Calculated properties

| Compound | Symmetry | Case | Method | Result |
|---|---|---|---|---|
| VTaS₄ | P1̄, no. 2 | - | PBEsol+DMFT | γ 21.660 mJ/(mol K²) |
| CuPt-ordered InAs₀.₅Sb₀.₅ | - | - | DFT (r2SCAN) | standard entropy at 298.15 K 81.90 J/(mol K) |
| CaTaNbFe₃ | I4/mmm, no. 139 | with the lattice vectors of CaTaNbRu₃ | PBEsol+DMFT | γ 17.790 mJ/(mol K²) |
| V₃Mn | Cmmm, no. 65 | - | PBEsol+DMFT | γ 11.504 mJ/(mol K²) |
| NiCo₃ | Pm3̄m, no. 221 | - | PBEsol+DMFT | γ 80.20 mJ/(mol K²) |
| TiRhP | Pnma, no. 62 | - | DFT (r2SCAN) | convex hull distance ΔE_hull 0.0 meV/atom; atomization energy per atom 5.75 eV per atom; electronic density of states at the Fermi level N(E_F) 0.14 per eV per atom; unrenormalised electronic heat capacity coefficient 0.99 mJ/(mol K²); ρ 7.36 g cm⁻³ |
| Ti3Fe8Al | R3m | - | DFT (r2SCAN) | convex hull distance ΔE_hull 8 meV/atom; atomization energy per atom 4.79 eV per atom; electronic density of states at the Fermi level N(E_F) 0.59 per eV per atom; unrenormalised electronic heat capacity coefficient 16.6 mJ/(mol K²); ρ 6.53 g cm⁻³ |
| K₂WBr₆ | I4/m, no. 87 | - | r²SCAN+U+rVV10 | constant-volume heat capacity (Cv, 50 K) 120.6 J/(mol K); constant-volume heat capacity (Cv, 100 K) 180.9 J/(mol K); constant-volume heat capacity (Cv, 200 K) 211.5 J/(mol K); constant-volume heat capacity (Cv, 298 K) 218.7 J/(mol K); constant-volume heat capacity (Cv, 600 K) 223.2 J/(mol K); constant-volume heat capacity (Cv, 1000 K) 224.1 J/(mol K) |